{"compound": "ordered CdTe0.5Se0.5", "space_group": "No. 160", "method": "r2SCAN+rVV10", "largest eigenvalue of κ_lat (r2SCAN, phonon BTE, T = 300 K) [W/(m K)]": 3.56}
{"compound": "barium manganese trioxide", "space_group": "No. 185", "system": "temperature: 300", "method": "r²SCAN", "remark": "without scattering by spins", "largest eigenvalue of κ_lat (r2SCAN, phonon BTE, T = 300 K) [W/(m K)]": 28.14, "κL (avg., isotopically pure, 300 K, r2SCAN-BTE) [W/(m K)]": 11.14, "BTE-calculated LTC along the a axis at room temperature using r2SCAN [W/(m K)]": 1.98, "lattice contribution to the thermal conductivity along b at room temperature (Boltzmann transport, r2SCAN meta-GGA) [W/(m K)]": 1.98, "κph ∥ c (300 K, BTE, r2SCAN) [W/(m K)]": 28.14}
{"compound": "Ta3KO8", "space_group": "No. 14", "method": "r²SCAN", "largest eigenvalue of κ_lat (r2SCAN, phonon BTE, T = 300 K) [W/(m K)]": 3.20}
{"compound": "ZnBiO3", "space_group": "No. 146", "method": "r²SCAN", "largest eigenvalue of κ_lat (r2SCAN, phonon BTE, T = 300 K) [W/(m K)]": 2.04}
{"compound": "In2SiTe", "space_group": "No. 122", "system": "temperature: 300", "method": "r2SCAN+rVV10", "largest eigenvalue of κ_lat (r2SCAN, phonon BTE, T = 300 K) [W/(m K)]": 6.45, "κL (avg., isotopically pure, 300 K, r2SCAN-BTE) [W/(m K)]": 6.18, "4-phonon to total scattering rate ratio for heat-carrying modes (phonon BTE, r2SCAN, 300 K) [%]": 21.0, "Λ50 at room temperature (phonon BTE, r2SCAN) [nm]": 104.9, "BTE-calculated LTC along the a axis at room temperature using r2SCAN [W/(m K)]": 6.45, "lattice contribution to the thermal conductivity along b at room temperature (Boltzmann transport, r2SCAN meta-GGA) [W/(m K)]": 6.45}